Calculated properties

Al4SbAs3 [P-43m] by HSE06 + spin-orbit coupling -> σ/τ (undoped, 600 K) 2.8e-05 ×10¹⁸ per Ω m s, σ/τ (undoped, 900 K) 0.0026 ×10¹⁸ per Ω m s
ordered CuGa0.5Al0.5Se2 [I-4] by HSE06 + spin-orbit coupling -> intrinsic a-axis conductivity normalised by the relaxation time τ at 900 K 9.7e-05 ×10¹⁸ per Ω m s, intrinsic c-axis conductivity per unit relaxation time (σ_c/τ) at T = 900 K 9.7e-05 ×10¹⁸ per Ω m s
HfTi2Ni3PdAs4 [Pm] by r²SCAN + spin-orbit coupling (remark: The undoped crystal's own electrons and holes change the coefficient by 10 μV/K or more up to 10²⁰ per cm³ at 300 K, up to 10²¹ at 600 K and up to 10²¹ at 900 K, and the second set's often at heavier doping and lower temperature too. Those values, of which some even have their sign reversed, hang on the overlap, and on giving electrons and holes the same relaxation time. r2SCAN can close a real gap. HSE06 gives these bands no gap) -> σ/τ (undoped, 300 K) 14 ×10¹⁸ per Ω m s, σ/τ (undoped, 600 K) 19 ×10¹⁸ per Ω m s, σ/τ (undoped, 900 K) 23 ×10¹⁸ per Ω m s
Nb4AlC3 [P63/mmc] by r²SCAN + spin-orbit coupling (remark: The undoped crystal's own electrons and holes change the coefficient by 10 μV/K or more up to 10²¹ per cm³ at 300 K, up to 10²¹ at 600 K and up to 10²¹ at 900 K, and the second set's often at heavier doping and lower temperature too. Those values, of which some even have their sign reversed, hang on the overlap, and on giving electrons and holes the same relaxation time. r2SCAN can close a real gap. HSE06 gives these bands no gap) -> σ/τ (undoped, 300 K) 190 ×10¹⁸ per Ω m s, σ/τ (undoped, 600 K) 190 ×10¹⁸ per Ω m s, σ/τ (undoped, 900 K) 190 ×10¹⁸ per Ω m s